Q: What does r2SCAN meta-GGA give for BaPd2Si4 [I4/mmm]?
A: The states at the Fermi level is 0.55 per eV per atom.

Task: estimate the r2SCAN meta-GGA result for Ta4Nb2C5 [C2/m].
Answer: states at the Fermi level 0.33 per eV per atom

Q: What does r2SCAN meta-GGA give for La4YMg3 [P4/mmm]?
A: The states at the Fermi level is 0.80 per eV per atom.

Q: What does r2SCAN meta-GGA give for CaAlSn [P63/mmc]?
A: The states at the Fermi level is 0.11 per eV per atom.

Task: estimate the r2SCAN meta-GGA result for Rh6IrPt5 [Immm].
Answer: states at the Fermi level 1.48 per eV per atom

Q: What does r2SCAN meta-GGA give for SrMgPt [P4/nmm]?
A: The states at the Fermi level is 0.31 per eV per atom.

Task: estimate the r2SCAN meta-GGA result for Pd8ZnSb2 [Immm].
Answer: states at the Fermi level 0.28 per eV per atom

Task: estimate the r2SCAN meta-GGA result for LaPtAl11 [C2/m].
Answer: states at the Fermi level 0.41 per eV per atom

Q: What does r2SCAN meta-GGA give for Ta2Ni9Ga [P4/mmm]?
A: The states at the Fermi level is 0.56 per eV per atom.

Q: What does r2SCAN meta-GGA give for ScPd6Ga2 [C2/m]?
A: The states at the Fermi level is 0.39 per eV per atom.

Q: What does r2SCAN meta-GGA give for Pt2Ge3 [R-3c]?
A: The states at the Fermi level is 0.26 per eV per atom.

Task: estimate the r2SCAN+rVV10 result for Eu4Sb2O [I4/mmm].
Answer: states at the Fermi level 0.075 per eV per atom

Task: estimate the r2SCAN meta-GGA result for Sc5Ni4Ir [P4/mmm].
Answer: states at the Fermi level 0.57 per eV per atom